Calculated properties

formula & symmetry & system & method & remark & result & measured \\
\hline
BaO12Sr3Zr4 & #6 & negative charge carriers (e⁻) & HSE06+SOC & - & peak relaxation-time-normalized power factor at 300 K with S at least 100 μV K⁻¹ in absolute value 11 ×10¹⁰ W/(m K² s) & - \\
melt-quenched amorphous Si0.73Y0.27O1.548N0.211 & - & - & a learned potential & - & density ρ 3.154 g/cm^3; atomic density 72.553 atoms/nm³; average coordination number of the cations 4.636 & - \\
(111) MoW surface & #227 & 7.3-Å-thick slab & DFT-PBEsol & - & near-Fermi-level density of states (DOS, window half-width ≈ 0.2 eV) 0.789 states/eV per atom & - \\
AgAuBiNi & #156 & - & PBEsol+DMFT & - & maximum dynamically screened moment of a d shell in the paramagnetic state 0.110 Bohr magnetons; largest instantaneous d-shell moment m_inst 0.964 Bohr magnetons; quasiparticle mass enhancement 1.322 & - \\
MoO8Sn2W & #44 & superlattice period 1 + 1 & WC & - & total magnetic moment per atom 0.3 Bohr magnetons per atom & - \\
InP3Si & #62 & - & HSE06+SOC & - & Seebeck tensor component Scc at 300 K without doping 476 μV K⁻¹; Seebeck tensor component Scc at 600 K without doping 272 μV K⁻¹; Seebeck tensor component Scc at 900 K without doping 205 μV K⁻¹ & - \\
GaF3 & Cmcm & - & DD-r2SCANH & - & calculated largest eigenvalue gap in the neighborhood of the Fermi level 11.95 eV; calculated E_LUMO − E_HOMO 11.95 eV & GaF3 (R-3c): band gap = 9.8 eV \\
Ag6GeO4(SeO4) & I41/amd & - & DFT (r2SCAN) & - & bulk modulus 77 GPa & - \\
magnesium boron nitride & #176 & temp. 300 K & DFT (r2SCAN) & - & median mean free path of heat-carrying phonons 45 nm; median speed of heat-carrying phonons 5.6 km s⁻¹; τ_median of heat-conducting phonons 8.8 ps & - \\
CdIn2SnAs4 & I-42m & - & r2SCAN+rVV10 & - & stiffness matrix element C11 81.9 GPa; stiffness matrix element C12 47.2 GPa; stiffness matrix element C13 47.5 GPa; stiffness matrix element C33 80.4 GPa; stiffness matrix element C44 36.7 GPa; stiffness matrix element C66 36.1 GPa & - \\
(110) PdSc2Zr surface & #123 & 11.6-Å-thick slab & WC & doubtful: it includes the strain energy of another functional's geometry & surface energy γ 1.4 J/m^2 & - \\
Nb4S8Y & #194 & - & DFT (r2SCAN) & - & PDOS(EF) of yttrium 4d orbitals per eV per atom of Y 0.11; PDOS(EF) of niobium 4d orbitals per eV per atom of Nb 0.76; PDOS(EF) of sulfur 3p orbitals per eV per atom of S 0.079 & - \\